Simulation summary

Cm AlGa3N4(010) [wurtzite (11-20)] on Fm-3m SrTe(100) by r²SCAN+rVV10 -> work of interfacial separation 0.617 J m⁻², d_min (film–substrate) 2.62 Å, interface dipole barrier 0.575 eV
Pm-3m HfRu(111) on C2/c VS4(11-1) by r²SCAN+rVV10 (remark: this method failed a lab check: work of separation) -> work of interfacial separation 3.75 J m⁻²